Cu3TaTe4 [P-43m], temperature: 300 by Boltzmann equation in PET-MAD, on a structure that the potential relaxed and DFT didn't -> mean lattice thermal conductivity at 300 K by the Boltzmann equation in a learned potential 5.78 W/(m K), lattice thermal conductivity in its best direction at 300 K by the Boltzmann equation in a learned potential 5.78 W/(m K), lattice thermal conductivity in its worst direction at 300 K by the Boltzmann equation in a learned potential 5.78 W/(m K), ratio of the best direction's lattice thermal conductivity to the worst's at 300 K by the Boltzmann equation in a learned potential 1.00, mean lattice thermal conductivity with one isotope of each element at 300 K by the Boltzmann equation in a learned potential 5.86 W/(m K), mean width of the phonons, as a share of their frequency, at 300 K by the Boltzmann equation in a learned potential 1.37 %
CdInPS [Cm], temperature: 300 by Boltzmann equation in PET-MAD, on a structure that the potential relaxed and DFT didn't -> mean lattice thermal conductivity at 300 K by the Boltzmann equation in a learned potential 9.38 W/(m K), lattice thermal conductivity in its best direction at 300 K by the Boltzmann equation in a learned potential 10.58 W/(m K), lattice thermal conductivity in its worst direction at 300 K by the Boltzmann equation in a learned potential 7.88 W/(m K), ratio of the best direction's lattice thermal conductivity to the worst's at 300 K by the Boltzmann equation in a learned potential 1.34, mean lattice thermal conductivity with one isotope of each element at 300 K by the Boltzmann equation in a learned potential 9.58 W/(m K), mean width of the phonons, as a share of their frequency, at 300 K by the Boltzmann equation in a learned potential 0.91 %
MgV2O6 [C2/m], temperature: 300 by Boltzmann equation in PET-MAD, on a structure that the potential relaxed and DFT didn't -> mean lattice thermal conductivity at 300 K by the Boltzmann equation in a learned potential 4.61 W/(m K), lattice thermal conductivity in its best direction at 300 K by the Boltzmann equation in a learned potential 6.24 W/(m K), lattice thermal conductivity in its worst direction at 300 K by the Boltzmann equation in a learned potential 3.19 W/(m K), ratio of the best direction's lattice thermal conductivity to the worst's at 300 K by the Boltzmann equation in a learned potential 1.96, mean lattice thermal conductivity with one isotope of each element at 300 K by the Boltzmann equation in a learned potential 4.62 W/(m K), mean width of the phonons, as a share of their frequency, at 300 K by the Boltzmann equation in a learned potential 3.83 %
HfZrI2Br2 [Pmma], temperature: 300 by Boltzmann equation in PET-MAD, on a structure that the potential relaxed and DFT didn't -> mean lattice thermal conductivity at 300 K by the Boltzmann equation in a learned potential 8.39 W/(m K), lattice thermal conductivity in its best direction at 300 K by the Boltzmann equation in a learned potential 13.44 W/(m K), lattice thermal conductivity in its worst direction at 300 K by the Boltzmann equation in a learned potential 0.49 W/(m K), ratio of the best direction's lattice thermal conductivity to the worst's at 300 K by the Boltzmann equation in a learned potential 27.33, mean lattice thermal conductivity with one isotope of each element at 300 K by the Boltzmann equation in a learned potential 8.44 W/(m K), mean width of the phonons, as a share of their frequency, at 300 K by the Boltzmann equation in a learned potential 0.72 %